First-principles data

MnCoGe (space group P-62m) was studied in DFT-r2SCAN, where its small-sphere absorption in water over the 400–700 nm range equals 11 μm²/μm³ and its small-sphere absorption in water over the 700–1350 nm range equals 5.0 μm²/μm³.